Calculated properties

With r2SCAN+rVV10, we obtain for MgGa2Se2S2 [R-3m] (at 300 K) a lattice contribution to the thermal conductivity along a within one grain of size 100 nm of 10 W m⁻¹ K⁻¹, a b-axis κ<sub>ph</sub> within one 100 nm crystallite of 10 W m⁻¹ K⁻¹ and a c-axis κ<sub>ph</sub> within one 100 nm crystallite of 0.80 W m⁻¹ K⁻¹.
Calculations on BaBe<sub>2</sub>N<sub>2</sub> [No. 140] (temp. 600 K) with DFT-r2SCAN yield a lattice contribution to the thermal conductivity along a within one grain of size 100 nm of 8.2 W m⁻¹ K⁻¹, a b-axis κ<sub>ph</sub> within one 100 nm crystallite of 8.2 W m⁻¹ K⁻¹ and a c-axis κ<sub>ph</sub> within one 100 nm crystallite of 2.1 W m⁻¹ K⁻¹.
Calculations on IrSiSe [No. 14] (temp. 600 K) with DFT-r2SCAN yield a lattice contribution to the thermal conductivity along a within one grain of size 100 nm of 5.5 W m⁻¹ K⁻¹, a b-axis κ<sub>ph</sub> within one 100 nm crystallite of 7.5 W m⁻¹ K⁻¹ and a c-axis κ<sub>ph</sub> within one 100 nm crystallite of 6.8 W m⁻¹ K⁻¹.
Calculations on TmBi<sub>2</sub>O<sub>4</sub>Br [No. 123] (temp. 600 K) with DFT-r2SCAN yield a lattice contribution to the thermal conductivity along a within one grain of size 100 nm of 3.5 W m⁻¹ K⁻¹, a b-axis κ<sub>ph</sub> within one 100 nm crystallite of 3.5 W m⁻¹ K⁻¹ and a c-axis κ<sub>ph</sub> within one 100 nm crystallite of 0.59 W m⁻¹ K⁻¹.
With r2SCAN+rVV10, we obtain for lead zirconium oxide [No. 148] (temp. 300 K) a lattice contribution to the thermal conductivity along a within one grain of size 100 nm of 4.3 W m⁻¹ K⁻¹, a b-axis κ<sub>ph</sub> within one 100 nm crystallite of 4.3 W m⁻¹ K⁻¹ and a c-axis κ<sub>ph</sub> within one 100 nm crystallite of 1.1 W m⁻¹ K⁻¹.
Calculations on Cs<sub>5</sub>Nb<sub>2</sub>S<sub>4</sub>Cl<sub>9</sub> [No. 71] (temp. 300 K) with r2SCAN+rVV10 yield a lattice contribution to the thermal conductivity along a within one grain of size 100 nm of 0.62 W m⁻¹ K⁻¹, a b-axis κ<sub>ph</sub> within one 100 nm crystallite of 0.44 W m⁻¹ K⁻¹ and a c-axis κ<sub>ph</sub> within one 100 nm crystallite of 0.55 W m⁻¹ K⁻¹.
Calculations on CsHoSiS<sub>4</sub> [No. 19] (temp. 300 K) with r2SCAN+rVV10 yield a lattice contribution to the thermal conductivity along a within one grain of size 100 nm of 0.85 W m⁻¹ K⁻¹, a b-axis κ<sub>ph</sub> within one 100 nm crystallite of 1.3 W m⁻¹ K⁻¹ and a c-axis κ<sub>ph</sub> within one 100 nm crystallite of 0.39 W m⁻¹ K⁻¹.
With DFT-r2SCAN, we obtain for Li<sub>2</sub>CdSiO<sub>4</sub> [No. 62] (temp. 600 K) a lattice contribution to the thermal conductivity along a within one grain of size 100 nm of 1.7 W m⁻¹ K⁻¹, a b-axis κ<sub>ph</sub> within one 100 nm crystallite of 3.2 W m⁻¹ K⁻¹ and a c-axis κ<sub>ph</sub> within one 100 nm crystallite of 2.2 W m⁻¹ K⁻¹.
Calculations on ordered In<sub>0.25</sub>Ga<sub>0.75</sub>Se [No. 186] (temp. 300 K) with r2SCAN+rVV10 yield a lattice contribution to the thermal conductivity along a within one grain of size 100 nm of 8.9 W m⁻¹ K⁻¹, a b-axis κ<sub>ph</sub> within one 100 nm crystallite of 8.9 W m⁻¹ K⁻¹ and a c-axis κ<sub>ph</sub> within one 100 nm crystallite of 0.31 W m⁻¹ K⁻¹.
With DFT-r2SCAN, we obtain for LaHfSbO<sub>6</sub> [No. 149] (temp. 600 K) a lattice contribution to the thermal conductivity along a within one grain of size 100 nm of 2.7 W m⁻¹ K⁻¹, a b-axis κ<sub>ph</sub> within one 100 nm crystallite of 2.7 W m⁻¹ K⁻¹ and a c-axis κ<sub>ph</sub> within one 100 nm crystallite of 2.0 W m⁻¹ K⁻¹.
Calculations on Na<sub>2</sub>Dy<sub>2</sub>B<sub>2</sub>TeO<sub>10</sub> [No. 14] (temp. 600 K) with DFT-r2SCAN yield a lattice contribution to the thermal conductivity along a within one grain of size 100 nm of 1.3 W m⁻¹ K⁻¹, a b-axis κ<sub>ph</sub> within one 100 nm crystallite of 1.6 W m⁻¹ K⁻¹ and a c-axis κ<sub>ph</sub> within one 100 nm crystallite of 1.9 W m⁻¹ K⁻¹.
With DFT-r2SCAN, we obtain for zinc orthogermanate [No. 91] (temp. 600 K) a lattice contribution to the thermal conductivity along a within one grain of size 100 nm of 3.3 W m⁻¹ K⁻¹, a b-axis κ<sub>ph</sub> within one 100 nm crystallite of 3.3 W m⁻¹ K⁻¹ and a c-axis κ<sub>ph</sub> within one 100 nm crystallite of 3.6 W m⁻¹ K⁻¹.